Computed values

Q: What does DFT (r2SCAN) give for CaFe2Si2 (I4/mmm) (remark: the magnetic order is undecided)?
A: The magnetisation μ_0M is 0.60 T and the spin polarization ratio at the Fermi energy (absolute value) is 58 %.